At the r2SCAN+D3(BJ) level, monoclinic TaFeSe3 (P2_1/m) (remark: not the ground state) shows a magnetic moment of 2.89 μB per formula unit.